Simulation summary

(211) Mn4IrGa surface [P2_1/m, #11]
functional: r²SCAN
work function Φ: 4.51 eV

hcp Al [P63/mmc], (10-11) surface, 19.6 Å film
functional: BLYP
work function Φ: 3.42 eV
experiment: Al (Fm-3m): work function = 4.25 eV (approximate value)